Calculated properties

compound	functional	modulus of rigidity [GPa]	modulus of elasticity [GPa]	Poisson's ratio	crystal density [g cm⁻³]	bulk modulus −V(∂P/∂V) [GPa]	universal anisotropic index
double perovskite Ca$_{2}$InTaO$_{6}$	DFT-r2SCAN	84.7	217	0.28	6.28	164	0.06